Simulation summary

- orthorhombic La3Pt4Sn4 (Immm): DFT-r2SCAN N(EF) with SOC 0.57 per eV per atom
- tetragonal SrCuTeF (P4/nmm): DFT (LDA) atomic volume 19.1 Å^3/atom
- orthorhombic Nb3Ir4Ge4 (Immm): DFT-PBEsol DOS within ~0.4 eV of EF 0.548 states/eV per atom
- rhombohedral Th3N4 (trithorium tetranitride) (R-3m), electrons in the conduction band: r2SCAN+SOC S at carrier concentration 1e+18 cm⁻³ and T = 900 K -761 μV K⁻¹, S at carrier concentration 1e+19 cm⁻³ and T = 900 K -563 μV K⁻¹, S at carrier concentration 1e+20 cm⁻³ and T = 900 K -365 μV K⁻¹, S at carrier concentration 1e+21 cm⁻³ and T = 900 K -172 μV K⁻¹
- eta-Mo3Fe3N (Fd-3m), dilute Sb impurity: DFT-r2SCAN (remark: it replaces Fe; with a chemical potential of 0.0 eV for the replaced atom) solution energy relative to the elemental solute 0.24 eV
- (100) monoclinic CoVS3 surface (P21/m), 17.5 Å slab: DFT-HSE06 DOS within ~0.2 eV of EF 0.254 states/eV per atom
- trigonal TlPu2I6 (P-31m): r2SCAN+rVV10 electron effective mass in the ab plane 15 mₑ, me* along c 47 mₑ
- rhombohedral Co3CuAl3 (R3m): EAM (force field) (remark: doubtful: it relaxed to a cell whose proportions differ from the given one's by over 8%) GH 37.09 GPa, Hill-averaged Young's modulus 97.61 GPa, C11 142.2 GPa, C12 62.19 GPa, C13 54.74 GPa, C33 168.7 GPa
- rhombohedral Ag3F4 (R-3m): r2SCAN+rVV10 total magnetic moment per atom 0.14 μ_B/atom
- cubic ordered GaAs0.875P0.125 (F-43m), neutral vacant Ga site (VGa), in the gallium-rich limit, 16e position at fractional coordinates 0.13, 0.13, 0.13: DFT-r2SCAN unrelaxed defect formation energy 4.03 eV
- trigonal MnPaCl6 (P-31m): DFT-HSE06 calculated band gap Eg 2.57 eV
- NbRh/Ge(111) metal-semiconductor junction: r2SCAN with HSE06 band edges (remark: this method failed its lab check) ΦBn 0.45 eV, ΦBp 0.20 eV
- PdCuGaO4 (Imma), neutral Ga vacancy, 28-atom cell: DFT-r2SCAN mean radial displacement of the defect's first coordination shell (positive outward) 0.152 angstrom, largest host-atom relaxation distance 0.210 angstrom
- Ca3Ge2P4 (P21/c): DFT-r2SCAN G 41.7 GPa, tensile modulus 101 GPa, Poisson's ratio 0.21, ρ 3.17 g/cc, K 57.9 GPa, elastic anisotropy index Aᵁ 0.23
- (110) cubic Sc3In surface, top layer a half-occupied layer of ScIn, then 2 Sc: DFT-r2SCAN direction-averaged surface stress (tensile positive) 1.5 N/m
- AlN (aluminium nitride), substitutional As impurity at the N site (AsN): DFT-HSE06 ZPL energy for electron capture by the +1 charge state 4.34 eV, structural relaxation energy after a defect of charge +1 captures an electron 0.75 eV, mean phonon energy ħω for electron capture at q = +1 77 meV, lower-bound Huang-Rhys factor for capture of an electron by the defect with charge +1 9.8, classical activation energy for non-radiative electron capture by a centre of charge +1 4.27 eV, emission maximum assuming radiative electron capture by a center of charge +1 3.59 eV
- monoclinic Sr3B2Se6 (C2/c), temperature: 300 K: r2SCAN+rVV10 lattice thermal conductivity κL 1.2 W m⁻¹ K⁻¹, isotopically pure κph 1.2 W m⁻¹ K⁻¹, lattice thermal conductivity at a grain size of 100 nm 0.97 W m⁻¹ K⁻¹, lattice thermal diffusivity αL 0.85 mm²/s, constant-volume heat capacity 1.41 MJ/(m³ K), anharmonic phonon linewidth as a percentage of phonon frequency (weighted by heat capacity) 2.4
- triclinic RbCoFe2Br8 (P1): r2SCAN+U+rVV10 energy above the hull (EAH) 79 meV atom⁻¹, ρ 4.01 g/cc
- monoclinic NbRhTe2 (P21/c): r2SCAN+rVV10 mean Bader basin volume V_Bader of Rh 17.6 Å³, mean Bader basin volume V_Bader of Nb 14.5 Å³, mean Bader basin volume V_Bader of Te 32.1 Å³
- amorphous Sn24.3Al6.7In4.2O64.9: DFT-r2SCAN (remark: a learned potential made the glass) static relative permittivity εr 14.095
- Y3LuCo4 (Cm), at 2.5 GPa: DFT-r2SCAN a-axis lattice constant 8.076 angstrom, b-axis lattice constant 7.605 angstrom, length of lattice vector c 5.365 angstrom, ρ 7.367 g/cc, mean nearest-neighbour distance 2.512 angstrom, shortest Co nearest-neighbour distance 2.189 angstrom
- Ge2ON2 (Cmc21), electrons: HSE06+SOC peak τ-scaled power factor σS²/τ at 300 K 2.4 ×10¹⁰ W/(m K² s), peak τ-scaled power factor σS²/τ at 600 K 6.6 ×10¹⁰ W/(m K² s), peak τ-scaled power factor σS²/τ at 900 K 12 ×10¹⁰ W/(m K² s)
- tetragonal TaTi (P4/nmm): PBEsol+DMFT maximum long-time d-shell magnetic moment in the paramagnetic phase 0.313 μ_B, largest instantaneous d-shell magnetic moment 1.662 μ_B, quasiparticle mass renormalization 1.173
- rhombohedral Be7B2C3 (R3m): DFT-r2SCAN G 235 GPa, tensile modulus 511 GPa
- tetragonal VNi2Pt (I-4m2): r2SCAN+SOC m_orb(V) for M ∥ [110] -0.003 μ_B
- tetragonal Ba2AuAl4Ge3 (P-4m2): DFT-r2SCAN atomic volume 22.8 Å^3/atom
- NiGe2 (Cmce): DFT-r2SCAN ρa(300 K) 32 μΩ cm, ρb(300 K) 14 μΩ cm, resistivity parallel to c at 300 K 14 μΩ cm
- monoclinic Sc2Br2Cl (C2/m): r2SCAN+rVV10 hole mass 18° off [101] 5.2 mₑ, m*h,b 5.5 mₑ, hole mass 8° off [10−1] 7.0 mₑ
- orthorhombic MgRhZn4 (Pmma): DFT-r2SCAN ε2^inter(3 eV) 16, ε2^inter(5 eV) 5.1
- Sc6CoP2 (P-62m): DFT-r2SCAN calculated band gap Eg 0.00 eV
- orthorhombic perovskite lanthanum gallium oxide, wavelength: 589: HSE06 with independent particles, at long wavelengths long-wavelength refractive index (HSE06-IPA) 2.02, static birefringence Δn (HSE06, IPA) 0.024
- orthorhombic YAg2InS4 (Imma): r2SCAN shifted to the HSE06 gap n∞ 2.83, electronic part of the relative permittivity (εel) 7.98, real refractive index (589 nm) 3.07, long-wavelength birefringence 0.101, birefringence Δn at 589 nm 0.135, optical absorption edge at 1 μm⁻¹ (direct transitions only) 1.47 eV